{"formula": "Bi₂Se₄Cl₇", "sg": "P1̄, No. 2", "xc": "r2SCAN+rVV10 shifted to the HSE06 gap", "refractive index at 589 nm at 24° to the c axis": 1.85, "principal refractive index at 589 nm (24° from a)": 2.17, "index of refraction at 21° to the b-axis for a wavelength of 589 nm": 2.48}